DFT results

Calculations on Sn2Mg2As3P in C2 with r2SCAN+rVV10 yield a total magnetic moment per formula unit of 0.00 μB.